Crystal  Symmetry  Theory  Result
AlB2-type tungsten diboride  P6/mmm, no. 191  PET-OMAD-S (machine-learned potential)  volume of the unit cell 26.09 Å³; number of atoms in the cell 3; volume per atom 8.696 Å³
BaMnTc2O6  R3, no. 146  r2SCAN+U  volume of the unit cell (hexagonal axes, Z = 3) 367.8 Å³